DFT results

Ca2Al3Ge (Pmm2) by r2SCAN → bulk modulus K 48 GPa
Bi₃SbSe₆ (#11) by r2SCAN+rVV10 → shear modulus 10.5 GPa, elastic modulus 28.3 GPa, negative ratio of transverse to axial strain 0.35, density 6.94 g/cm³, modulus of hydrostatic compression 30.0 GPa, elastic anisotropy index Aᵁ 8.1
CeSb (#123) by r2SCAN+rVV10 → V/N 28.8 A^3/atom
Al₅P₄Sb (#8) by PBEsol → lowest zone-center optical phonon frequency (negative if imaginary) 66.46 cm^-1
a-Ta–O (28.6 at.% Ta and 71.4 at.% O), Y_Ta, ⟨…⟩ over sites by HSE06 (remark: this method missed its lab check; a learned potential made the glass) → vertical defect level above E_v, charge state -1 to -2 3.16 eV, vertical (Franck–Condon) -1 → -2 transition level below the CBM 1.73 eV
Mg2SnN (R-3m) by r2SCAN → bare plasma frequency ω_pl 5.94 eV, square root of the mean-square Fermi velocity 9.43 ×10⁵ m/s, ρλ 15.6 ×10⁻¹⁶ Ω m², minimum plasma energy ħω_p 2.41 eV, largest principal value of ω_p 7.07 eV, ρλ product along the best axis 11.8 ×10⁻¹⁶ Ω m²
Cl₁₈In₂Nb₆V (#148) by r2SCAN+U → first-order pressure coefficient of the electronic gap -31.7 meV/GPa, computed band-gap deformation potential dE_g/d ln V 1.01 eV, computed direct-gap volume deformation potential a_V 0.84 eV, log-log slope of magnetic moment versus volume -0.02, modulus of hydrostatic compression 32.0 GPa
monoclinic GeP, at 600 kelvin by r2SCAN+rVV10 → intragrain lattice thermal conductivity along a for a grain size of 100 nm 2.0 W/mK, κ_L ∥ b (within one 100 nm grain) 14 W/mK, intragrain lattice thermal conductivity along c for a grain size of 100 nm 3.0 W/mK
CMg₂N₂O (#15) by r2SCAN+rVV10 → computed minimum direct energy gap 4.28 eV
Fe4PdAl5 (P4/mmm) by r2SCAN → mean atoms-in-molecules (AIM) charge on Fe -1.61 e, mean atoms-in-molecules (AIM) charge on Pd -1.67 e, mean atoms-in-molecules (AIM) charge on Al 1.63 e
AuRu₂Y₃ (#123) by PET-OMat-S (machine-learned potential) → V/N 20.9 A^3/atom
BaCaAg2Te2F2 (P4mm) by PBEsol → lowest zone-center optical phonon frequency (negative if imaginary) 51.64 cm^-1, relative permittivity ε_r (electronic contribution, averaged over directions) 6.891, zero-frequency electronic refractive index (directional average) 2.625
CaF₆Ru (#149) by r2SCAN shifted to the HSE06 gap → computed absorption onset energy minus bandgap 0.03 eV, direct-transition absorption onset at α = 10 × 10⁴ cm⁻¹ 6.30 eV, α at 589 nm (direct transitions only) 0.00 per μm, ideal solar cell efficiency for a 0.5 μm thick absorber with direct absorption only 2.7 %
Au₂CaGe₂ (#139), (001) facet, a half-occupied layer of Au termination above Ge by r2SCAN → surface energy γ 0.78 J/m^2
MgNbO₆Ta (#18), at 600 kelvin by r2SCAN → cubic-to-harmonic force ratio in percent at classical thermal displacements 19, four-phonon percentage of the total scattering rate of heat-carrying phonons 6, coherence contribution to lattice thermal conductivity in percent 26
Sm2DyYN4 (P2/m) by r2SCAN (remark: 4f levels left out) → E_hull 10 meV atom⁻¹, density 8.21 g/cm³
Ba₈Bi₄O₁₇ (#1) by r2SCAN → splitting of the top two valence bands 0.83 eV
ScPdZn (P-62m) by r2SCAN → N_3d(E_F) of Sc in states/(eV·Sc atom) 1.30, N_4d(E_F) of Pd in states/(eV·Pd atom) 0.15, N_3d(E_F) of Zn in states/(eV·Zn atom) 0.010
Hf₂O₆Ti (#12) by r2SCAN+U → shear modulus 118 GPa, elastic modulus 303 GPa
Am₂O₂Se (#164) by HSE06 → computed bandgap energy 1.10 eV
Ca₅Mg₃ (#123) by r2SCAN → reflectance trough wavelength 420 nm, R at the reflectance dip 50 %
IrRh₂Sc₃ (#164) by r2SCAN → nearest-neighbour bond length d(Sc–Ir) 2.77 Å, nearest-neighbour bond length d(Sc–Rh) 2.77 Å
MnNiRuGe (F-43m) by r2SCAN (remark: metallic, and in good metals electrons carry most of the heat) → bulk modulus divided by modulus of rigidity 2.59, P-wave velocity V_P 5.78 km s⁻¹, transverse elastic wave velocity v_t 2.92 km s⁻¹, v_m 3.27 km s⁻¹, Debye characteristic temperature 415 K, minimum lattice contribution to the thermal conductivity 1.2 W/mK
Ca7Ge2S6 (R-3m) by r2SCAN+rVV10 → density 2.97 g/cm³, energy relative to competing phases 29 meV atom⁻¹, cohesive energy 4.88 eV/atom
InO₂Sc₃ (#59) by r2SCAN → interband ε_2 at 0.5 eV 19, interband ε_2 at 0.75 eV 16, interband ε_2 at 1 eV 16, interband ε_2 at 1.25 eV 14, interband ε_2 at 1.5 eV 14, interband ε_2 at 2 eV 17
Rh4PtZn2Sn (P4/mmm) by r2SCAN → V_zz(Rh) 2.16 ×10²¹ V/m², electric field gradient asymmetry η at the rhodium nucleus 0.75, V_zz(Sn) 1.01 ×10²¹ V/m², electric field gradient asymmetry η at the tin nucleus 0.00
Al₃Fe₄In₃Mn₂ (#139) by TM (remark: doubtful: it includes the strain energy of another functional's geometry) → formation energy from the elements 0.04 eV/atom
MoTa₄ (#166) by EAM (force field) (remark: without LO-TO splitting) → highest phonon wavenumber at q = 0 (without LO–TO splitting) 186 cm^-1
Fe6Cu3PdNi2 (P4/mmm), -2.25% biaxial strain in the (001) plane, other dimensions held by HISS → computed bandgap energy 0.00 eV
Au₄Ga₄Sr₃ (#71) by r2SCAN → unscreened Drude plasma energy 4.29 eV, smallest eigenvalue of the unscreened plasma frequency tensor 3.26 eV, first (lowest) plasmon energy 12.07 eV, localized surface plasmon resonance quality factor −ε_1/ε_2 at 633 nm 0.90, percentage of solar radiation absorbed by an opaque slab 31 %, T_lum (film thickness 10 nm) 35 %
Ga2Sn2S5 (Pna21), on the r2SCAN structure by DD-RSH-CAM with spin-orbit coupling → computed bandgap energy 2.46 eV [expt.: Ga2Sn2S5 (orthorhombic): band gap = 2.14 eV]
Al₂Au₅Y (#71) by r2SCAN → interband ε_2 at 3 eV 8.8, interband ε_2 at 5 eV 5.3